First-principles data

| crystal | symmetry | theory | superconducting temperature by isotropic Eliashberg theory [K] |
|---|---|---|---|
| Hg$_3$Th | P6$_3$/mmc | isotropic Eliashberg theory in PBEsol | 0.2 |
| ScLuS$_2$ | I4$_1$/amd | isotropic Eliashberg theory in PBEsol | 6.5 |
| TaSrN$_2$ | R$\bar{3}$m | isotropic Eliashberg theory in PBEsol | 8.5 |
| Ir$_2$MgSc | Fm$\bar{3}$m | isotropic Eliashberg theory in PBEsol | 0.0 |